Cu4 Sc1 Te4 in I$\bar{4}$2m, No. 121 was studied in r²SCAN, where its states at the Fermi level per eV per atom of its element (Cu 3d) equals 0.32, its states at the Fermi level per eV per atom of its element (Sc 3d) equals 0.48, its states at the Fermi level per eV per atom of its element (Te 5s) equals 0.008 and its states at the Fermi level per eV per atom of its element (Te 5p) equals 0.55.